Simulation summary

compound; symmetry; case; method; mean sizes of spin moments in atomic spheres (Co) [μB]
In0.938Co0.062Sb; F-43m; random alloy; r2SCAN+rVV10; 2.05